Simulation summary

| formula | symmetry | functional | remark | magnetic moment [μB/formula unit] |
|---|---|---|---|---|
| Gd2MnCo2 | No. 71 | r²SCAN | another spin order may be lower | 9.85 |